PBE predicts that L12 NiAu3 in Pm-3m, No. 221 has a unit cell volume (4 atoms) of 65.54 Å³.